| Formula | Symmetry | System | Theory | Result |
|---|---|---|---|---|
| ScPd6Bi | P4/mmm | - | r2SCAN | rigidity modulus 57.1 GPa; modulus of elasticity 152 GPa; Poisson's coefficient ν 0.33; mass per unit volume 11.3 g/cc; inverse volume compressibility 151 GPa; universal anisotropy 0.22 |
| cubic Ca₄Fe₃H₂₂Mg₄ | P4̄3m, cubic | electrons | r²SCAN+SOC | S (900 K, doping 1e+18 cm⁻³) -675 μV/K; S (900 K, doping 1e+19 cm⁻³) -478 μV/K; S (900 K, doping 1e+20 cm⁻³) -289 μV/K; S (900 K, doping 1e+21 cm⁻³) -145 μV/K |
| Ag2TeS3 | Cc | - | r2SCAN | formation energy relative to the convex hull 0.0 meV atom⁻¹; cohesive energy per atom 2.90 eV per atom; mass per unit volume 5.14 g/cc; energy of formation including the spin-orbit interaction -0.083 eV per atom |
| SrCaNi2In4 | Amm2 | - | r2SCAN | spectral reflectance R(λ) at 450 nm 53 %; spectral reflectance R(λ) at 550 nm 51 %; spectral reflectance R(λ) at 633 nm 48 %; spectral reflectance R(λ) at 650 nm 48 % |
| BaCaAu4In2 | R-3m | - | r2SCAN | width of the photon-energy range with hyperbolic dispersion 0.00 eV; ⟨ε_2^inter⟩ (800–2500 nm) 27 |
| cubic AgInMgPd | F4̄3m, cubic | - | r2SCAN | calculated band-gap energy 0.00 eV |
| (100)-oriented HfO₄Zr surface | I4̄m2, tetragonal | - | r2SCAN | surface energy γ 1.13 J/m2 |
| cubic CrO₂ | Fm3̄m, cubic | lattice parameters set to WO₂ values | HSE06 | maximum spin magnetic moment on a single atom 2.341 Bohr magnetons |